Formula; Symmetry; Method; Result
Al4NPAs2; Amm2; GFN1-xTB (tight binding); unit-cell volume (Z = 2) 304.4 Å³
Lu4Ag3LiTe8; P-3m1; DFT (r2SCAN); "cell volume 448.1 Å³; number of atoms in the cell 16"